Simulation summary

With r2SCAN+U, we obtain for tetragonal K₂MnV₂O₇ in P4̄2₁m a maximum altermagnetic splitting ΔE_max of 0.00 eV, a mean altermagnetic band splitting of 0.000 eV and an E(lowest non-altermagnetic order) − E(lowest altermagnetic order) of 0.0 meV per magnetic atom.
Calculations on Fe2VO5 in C2/c with r2SCAN+U yield a maximum altermagnetic splitting ΔE_max of 0.46 eV and an E(lowest non-altermagnetic order) − E(lowest altermagnetic order) of 18.4 meV per magnetic atom.